First-principles data

Q: What does DFT-HSE06 give for Ta3Mo (I4/mmm)?
A: The electronic density of states near the Fermi level (within about 0.4 eV) is 0.874 states/eV per atom.

Task: estimate the DFT-PBEsol result for neutral He at an interstitial site (He_i) in V4GeSiN2 (P-6m2) (supercell of 32 atoms).
Answer: electronic density of states near the Fermi level (within about 0.4 eV) 0.709 states/eV per atom

Task: estimate the SOGGA result for Sn2C11Si (R3m) (remark: doubtful).
Answer: electronic density of states near the Fermi level (within about 0.4 eV) 0.073 states/eV per atom

Task: estimate the DFT-HSE06 result for O-site N (N_O) in Sn3Lu5O (Fmmm) (substituted fraction x = 1/4).
Answer: electronic density of states near the Fermi level (within about 0.4 eV) 0.433 states/eV per atom

Q: What does r2SCAN+SOC give for neutral La on the Ta site (La_Ta) in Ir2Ta2La (I4/mmm) (supercell of 25 atoms)?
A: The electronic density of states near the Fermi level (within about 0.4 eV) is 0.571 states/eV per atom.

Task: estimate the GAM result for Zn-site Ga (Ga_Zn) (site 1 of 2) in Zn4Zr5Sc (P4/mmm) (substituted fraction x = 1/16).
Answer: electronic density of states near the Fermi level (within about 0.4 eV) 0.796 states/eV per atom

Task: estimate the rev-vdW-DF2 result for a neutral Ta monovacancy (V_Ta) in TaHfTiSe6 (P1) (supercell of 36 atoms).
Answer: electronic density of states near the Fermi level (within about 0.4 eV) 0.285 states/eV per atom

Task: estimate the DFT (LDA) result for CuMoNb2 (P4/mmm).
Answer: electronic density of states near the Fermi level (within about 0.4 eV) 0.776 states/eV per atom

Task: estimate the DFT (LDA) result for WZrO4 (Pc).
Answer: electronic density of states near the Fermi level (within about 0.4 eV) 0.371 states/eV per atom

Task: estimate the DFT (LDA) result for O-site C (C_O) in BiY2O2 (I4/mmm) (substituted fraction x = 1/10).
Answer: electronic density of states near the Fermi level (within about 0.4 eV) 0.309 states/eV per atom

Q: What does LAK give for Pd5Bi (Cmme)?
A: The electronic density of states near the Fermi level (within about 0.4 eV) is 0.659 states/eV per atom.

Q: What does DFT-HSE06 give for Zr5HfAs8 (I-4)?
A: The electronic density of states near the Fermi level (within about 0.4 eV) is 0.139 states/eV per atom and the mixing energy relative to Hf3As4 and Zr3As4 in the I-43d structure is -0.068 meV per atom.

Q: What does TPSS give for Al2In4P3Sb3 (R3)?
A: The electronic density of states near the Fermi level (within about 0.4 eV) is 0.091 states/eV per atom.

Task: estimate the r2SCAN-L result for Co-site Pt (Pt_Co) in CoFe5Si2 (P-4m2) (substituted fraction x = 1/4).
Answer: electronic density of states near the Fermi level (within about 0.4 eV) 0.633 states/eV per atom, spin polarization P close to the Fermi level -6.36 %, total magnetic moment per cell 42.87 μ_B and maximum local spin moment 2.600 μ_B

Q: What does BLYP give for Al-site Pb (Pb_Al) (site 3 of 4) in Al8Hf3Sc (P3m1) (substituted fraction x = 1/24)?
A: The electronic density of states near the Fermi level (within about 0.4 eV) is 0.410 states/eV per atom.

Task: estimate the DFT-r2SCAN result for Cu8Co3 (C2/m).
Answer: electronic density of states near the Fermi level (within about 0.4 eV) 0.494 states/eV per atom, spin polarization P close to the Fermi level -44.44 % and maximum local spin moment 1.856 μ_B

Task: estimate the r2SCAN+SOC result for SnBa4P (P4/mmm).
Answer: electronic density of states near the Fermi level (within about 0.4 eV) 0.498 states/eV per atom

Task: estimate the r2SCAN+D3(BJ)-ATM result for a neutral Ba monovacancy (V_Ba) in AuBa2N2 (P-1) (supercell of 30 atoms).
Answer: electronic density of states near the Fermi level (within about 0.4 eV) 0.534 states/eV per atom

Task: estimate the r2SCAN+rVV10 result for Pb substituting for Ge (site 1 of 2) in Fe2AlGe (Pm-3m) (1 in 8) (remark: doubtful: the cells may be in different spin or electronic states, so their differences needn't come from the stated change).
Answer: electronic density of states near the Fermi level (within about 0.4 eV) 0.965 states/eV per atom

Task: estimate the vdW-DF result for Mg-site Cd (Cd_Mg) in Ag2Au5Mg (C2/m) (substituted fraction x = 1/4).
Answer: electronic density of states near the Fermi level (within about 0.4 eV) 0.269 states/eV per atom

Q: What does DFT (LDA) give for Au-site Zn (Zn_Au) (site 2 of 5) in Au15Pt (P-6m2) (2.22% Zn-doped)?
A: The electronic density of states near the Fermi level (within about 0.4 eV) is 0.295 states/eV per atom.

Task: estimate the DFT-HSE06 result for HgLiCsF6 (P312) (remark: doubtful: the cells may differ in a second way, such as a distortion that only some of them made, so their differences needn't come from the stated change).
Answer: electronic density of states near the Fermi level (within about 0.4 eV) 0.560 states/eV per atom

Q: What does rVV10 give for Sn2Ta2S7Se (P3m1) (P = 0.5 GPa)?
A: The electronic density of states near the Fermi level (within about 0.4 eV) is 0.346 states/eV per atom.

Q: What does DFT-HSE06 give for Sb-site Bi (Bi_Sb) in NbSiSb (P4/nmm) (substituted fraction x = 1/8)?
A: The electronic density of states near the Fermi level (within about 0.4 eV) is 0.168 states/eV per atom.